K3CeCr2O8 (Cm) by r²SCAN+U -> E<sub>form</sub> -2.36 eV atom⁻¹
Ge<sub>7</sub>C (Pm, No. 6) by PBEsol -> E<sub>form</sub> 0.29 eV atom⁻¹
CaTl<sub>2</sub>Bi<sub>2</sub> (Cmcm, No. 63) by LDA (remark: doubtful: it includes the strain energy of another functional's geometry) -> E<sub>form</sub> -0.34 eV atom⁻¹
MnFeCo<sub>2</sub>Ge<sub>2</sub> (Pmc2<sub>1</sub>, No. 26) by PBEsol -> E<sub>form</sub> -0.18 eV atom⁻¹
NbMoMgC (P-3m1, No. 164) by HSE06 (remark: doubtful: it includes the strain energy of another functional's geometry) -> E<sub>form</sub> -0.18 eV atom⁻¹
TaSiC<sub>2</sub> (P3m1, No. 156) by rev-vdW-DF2 (remark: doubtful: it includes the strain energy of another functional's geometry) -> E<sub>form</sub> 0.02 eV atom⁻¹
NbNiGe (P4/nmm, No. 129) by rSCAN -> E<sub>form</sub> -0.49 eV atom⁻¹
CaCsIBr2 (I4/mcm) by r²SCAN+rVV10 -> E<sub>form</sub> -2.12 eV atom⁻¹
Cu<sub>5</sub>Sn<sub>2</sub>Te<sub>7</sub> (C2, No. 5) by r²SCAN+rVV10 -> E<sub>form</sub> -0.16 eV atom⁻¹
RbCaCl3 (P4/mbm) by r2SCAN -> E<sub>form</sub> -2.56 eV atom⁻¹
MgSc8S4 (I4/m) by r2SCAN -> E<sub>form</sub> -1.25 eV atom⁻¹
C<sub>14</sub>H<sub>13</sub>N<sub>3</sub>O<sub>3</sub>S (P2<sub>1</sub>, No. 4) by r²SCAN+rVV10 -> E<sub>form</sub> -0.20 eV atom⁻¹
Ba2Lu2O5 (C2/m) by SCAN (remark: doubtful: it includes the strain energy of another functional's geometry) -> E<sub>form</sub> -3.39 eV atom⁻¹
Zn2Mo3O8 (P63mc) by optB86b-vdW -> E<sub>form</sub> -1.96 eV atom⁻¹
Sr<sub>2</sub>MgAg<sub>3</sub>Sb<sub>4</sub> (P-4m2, No. 115) by r²SCAN+rVV10 -> E<sub>form</sub> -0.57 eV atom⁻¹
La3O4F (R-3m) by r2SCAN -> E<sub>form</sub> -3.70 eV atom⁻¹
YPdAsO (P4/nmm, No. 129) by r2SCAN -> E<sub>form</sub> -1.99 eV atom⁻¹
AgInSeTe (I2<sub>1</sub>2<sub>1</sub>2<sub>1</sub>, No. 24) by PBEsol -> E<sub>form</sub> -0.28 eV atom⁻¹
BiTaO4 (I41/a) by HSE06 -> E<sub>form</sub> -2.18 eV atom⁻¹
Mn<sub>2</sub>Si(P<sub>2</sub>O<sub>7</sub>)<sub>2</sub> (C2/c, No. 15) by r²SCAN+U -> E<sub>form</sub> -2.53 eV atom⁻¹
Ca<sub>2</sub>Ir<sub>5</sub>Ga<sub>4</sub> (Fmmm, No. 69) by r2SCAN -> E<sub>form</sub> -0.55 eV atom⁻¹
Ba2ZnIn3 (Cm) by r²SCAN+SOC -> E<sub>form</sub> -0.55 eV atom⁻¹
Ba<sub>2</sub>P<sub>2</sub>O<sub>7</sub> (C2/m, No. 12) by MACE-MPA-0 (machine-learned potential) -> E<sub>form</sub> -2.86 eV atom⁻¹
Rb2Cu2TiS4 (P42/mcm) by r²SCANh -> E<sub>form</sub> -1.28 eV atom⁻¹
Pd<sub>2</sub>Ni<sub>4</sub>AgAuSn<sub>4</sub> (Immm, No. 71) by MACE-MPA-0 (machine-learned potential) -> E<sub>form</sub> -0.15 eV atom⁻¹
BaMgTe<sub>2</sub> (Pnma, No. 62) by PBEsol -> E<sub>form</sub> -1.29 eV atom⁻¹
CaGa<sub>2</sub>MoO<sub>6</sub> (C2/c, No. 15) by r²SCAN+U -> E<sub>form</sub> -2.35 eV atom⁻¹
Fe(BF<sub>4</sub>)F (C2/c, No. 15) by r²SCAN+U -> E<sub>form</sub> -2.85 eV atom⁻¹
TaAsO<sub>5</sub> (P4/nmm, No. 129) by PBEsol -> E<sub>form</sub> -2.06 eV atom⁻¹
ScMg<sub>5</sub>In<sub>6</sub> (Immm, No. 71) by r2SCAN -> E<sub>form</sub> -0.22 eV atom⁻¹
TlSe-type KInS<sub>2</sub> by HSE06 (remark: doubtful: it includes the strain energy of another functional's geometry) -> E<sub>form</sub> -1.02 eV atom⁻¹
alpha-NaFeO2-type SrHfN<sub>2</sub> by r2SCAN -> E<sub>form</sub> -1.60 eV atom⁻¹